Compound & Space group & Theory & Result \\
\hline
In$_{2}$USnBr$_{8}$ & P-1, No. 2 & r2SCAN+U shifted to the HSE06 gap & refractive index at long wavelengths 2.05; electronic permittivity 4.21; refractive index at 589 nm 2.24; birefringence at long wavelengths 0.153; birefringence at 589 nm 0.340; onset of direct absorption at 1 per μm 2.09 eV \\
Sr$_{3}$Pt$_{2}$Si$_{2}$ & Immm, No. 71 & r2SCAN & volume 25.8 Å³ per atom \\